Simulation summary

Formula	Symmetry	Case	Theory	Result
Zr4RhPt	I422	-	r²SCAN	imaginary part of the dielectric constant due to interband transitions at 3 eV 16; imaginary part of the dielectric constant due to interband transitions at 5 eV 9.2
hexagonal Sr3NiIn3Ge2	No. 189	-	r²SCAN	resistivity–mean free path product along the worst axis 37.5 ×10⁻¹⁶ Ω m²
Lu3Ir	Pnma	-	r²SCAN	DOS at the Fermi level 0.66 per eV per atom
Cs4Ca2MgZnAs4	I-42m	-	HSE06	ΔHf -0.78 eV/atom
triclinic Cs2HgZn2Br6	No. 2	-	r2SCAN+rVV10	energy above the ground-state hull 56 meV per atom; crystal binding energy relative to isolated atoms 2.61 eV/atom; mass per unit volume 4.43 g cm⁻³; E_form (SOC) -1.280 eV/atom
orthorhombic NiGe2 (nickel digermanide)	No. 58	-	SevenNet-0 (machine-learned potential)	mean atomic volume 16.0 Å³ per atom
rhombohedral AuScS2	No. 166	-	r2SCANh	theoretical Eg^dir 2.92 eV; mass per unit volume 5.59 g cm⁻³
rhombohedral Ba2SrZn3F12	No. 166	-	HSE06	theoretical Eg^dir 7.00 eV; theoretical band-gap energy (incl. SOC) 6.99 eV
orthorhombic Sr3Ga2GeSi	No. 44	-	r²SCAN	bulk modulus K 46 GPa
La3Zn22	I41/amd	La 3d core level, reference: fcc lanthanum, in space group 225	r²SCAN	initial-state component of the XPS chemical shift -0.29 eV
monoclinic TaVO5	No. 14	-	r²SCAN	F_vib(50 K) 72 meV per atom; F_vib(100 K) 70 meV per atom; F_vib(200 K) 59 meV per atom; F_vib(298 K) 42 meV per atom; F_vib(600 K) -47 meV per atom; F_vib(1000 K) -220 meV per atom
tetragonal ZrFeCoP2	No. 119	-	r²SCAN	Drude plasma energy ħΩ_p 3.08 eV; root-mean-square Fermi velocity 3.12 ×10⁵ m/s; ρ·λ 17.2 ×10⁻¹⁶ Ω m²; lowest Drude plasma frequency 3.03 eV; maximum Drude plasma frequency 3.18 eV; product of bulk resistivity and mean free path (ρ0λ) along the optimal axis 17.2 ×10⁻¹⁶ Ω m²